When the MgPSe₃ (0001)/MnO₂ (110) interface is calculated with r2SCAN+rVV10 with HSE06 band edges, the valence offset (film less substrate) is 0.900 eV and the conduction offset (film less substrate) is 2.13 eV.
We ran PBEsol+D3(BJ) on RbAg₂CuS₂ [I4/mmm] and found that its lowest optical phonon at the zone centre (negative if imaginary) is -59.70 cm⁻¹.
We ran r2SCAN meta-GGA on the a-SiO₂/a-HfO₂ heterostructure with a ternary oxide interlayer of 75 cation% Ba and 25 cation% Sc (remark: a learned potential made the glass) and found that its threshold shift is -1.13 V, its added thickness is 2.88 Å and its energy per cation from its crystalline oxide is -1.11 eV.
We ran r2SCAN meta-GGA on YTl₂BiSeS₃ [Pm] and found that its static dielectric constant is 53.
We ran r2SCAN+rVV10 on Ba₃Te₂S [P3̄m1] (for T = 600 K) and found that its lattice thermal conductivity is 1.6 W/(m K), its isotopically pure lattice thermal conductivity is 1.6 W/(m K), its lattice thermal conductivity in 100 nm grains is 1.3 W/(m K), its lattice thermal diffusivity is 1.5 mm²/s, its isochoric heat capacity is 1.05 MJ/(m³ K) and its heat capacity weighted anharmonic linewidth percent of frequency is 4.3.
We ran HSE06 hybrid DFT on La₃Fe₄CmO₁₂ [Pm] and found that its calculated least direct gap is 3.63 eV and its calculated band gap with spin-orbit coupling is 3.37 eV.
We ran r2SCAN+rVV10 on KHg₅Cl₁₁ [C2/m] and found that its energy above hull is 0.0 meV/atom, its cohesive energy is 2.15 eV/atom, its density is 5.24 g/cm³ and its formation energy with spin-orbit coupling is -1.022 eV/atom.
We ran r2SCAN+rVV10 on C₁₈H₁₅NO₃ [P1̄] and found that its calculated least direct gap is 2.65 eV.
We ran r2SCAN+rVV10 on RbPuI₄ [C2/m] and found that its energy above hull is 59 meV/atom, its cohesive energy is 3.21 eV/atom, its density is 4.95 g/cm³ and its formation energy with spin-orbit coupling is -1.455 eV/atom.
When LiHC₂O₂ [P1̄] is calculated with r2SCAN meta-GGA, the rms displacement along one axis at 0 K (Li) is 0.085 Å, the rms displacement along one axis at 0 K (H) is 0.146 Å, the rms displacement along one axis at 0 K (C) is 0.061 Å and the rms displacement along one axis at 0 K (O) is 0.067 Å.
When Ba₂Ag₂ZnO₂Se₂ [Cmce] is calculated with HSE06 hybrid DFT, the calculated least direct gap is 2.02 eV and the calculated band gap with spin-orbit coupling is 1.93 eV.
We ran r2SCAN meta-GGA on TiNbAu [P4/nmm] (at 16 GPa) and found that its volume is 16 Å³/atom.
We ran r2SCAN meta-GGA on Cs7O [P-6m2] and found that its interband ε2 (3 eV) is 0.49 and its interband ε2 (5 eV) is 0.42.
We ran r2SCAN meta-GGA on manganese diphosphide [Pnnm] and found that its bulk modulus is 115 GPa.
When YZr2NiCu2Al3 [Amm2] is calculated with r2SCAN meta-GGA, the reflectance (450 nm) is 53 %, the reflectance (550 nm) is 52 %, the reflectance (633 nm) is 53 % and the reflectance (650 nm) is 53 %.
We ran r2SCAN+U shifted to the HSE06 gap on LiMnAsO4 [Pnma] and found that its onset of direct absorption at 1 per μm is 4.29 eV, its calculated onset above band gap is 0.53 eV, its onset of direct absorption at 10 per μm is 5.79 eV, its direct absorption at 589 nm is 0.00 per μm and its efficiency of an ideal solar cell 0.5 μm thick by direct absorption is 0.0 %.
We ran HSE06 hybrid DFT on Ge₃Si₇ [R3m] and found that its volume is 21 Å³/atom.
When the (010) surface of wollastonite (CaSiO3) [P-1] (ending in Si over CaO, from the bulk band edges) is calculated with HSE06 hybrid DFT, the surface ionization energy is 6.7 eV.
When TiCu4 [I4/m] (+4.5% biaxial strain in the (001) plane) is calculated with r2SCAN meta-GGA, the strain normal to the (001) plane is -7.213 %.
When AgMgVCl₆ [P3̄1c] is calculated with HSE06 hybrid DFT, the calculated least direct gap is 2.63 eV.
We ran DD-RSH-CAM on an O vacancy defect in high-temperature monoclinic bismuth(III) phosphate (4f site at (0.17, 0.58, 0.21)) (remark: further charges may be stable) and found that its transition level above valence band (+2/0) is 3.95 eV and its transition level below conduction band (+2/0) is 2.61 eV.
When lithium borocarbide [P6₃/mmc] (for T = 300 K) is calculated with r2SCAN meta-GGA, the lattice thermal conductivity is 95 W/(m K), the isotopically pure lattice thermal conductivity is 110 W/(m K), the lattice thermal conductivity in 100 nm grains is 55 W/(m K), the lattice thermal diffusivity is 33 mm²/s, the isochoric heat capacity is 2.87 MJ/(m³ K) and the heat capacity weighted anharmonic linewidth percent of frequency is 0.70.
We ran r2SCAN+rVV10 on La₅SnTe₄ [I4/m] and found that its wavelength (dip in reflectance) is 400 nm and its reflectance (dip in reflectance) is 23 %.
When CoPaTe₂ [R3m] is calculated with HSE06 hybrid DFT, the sizes of the largest moments within atomic spheres (Co) is 1.30 μB and the sizes of the largest moments within atomic spheres (Pa) is 0.82 μB.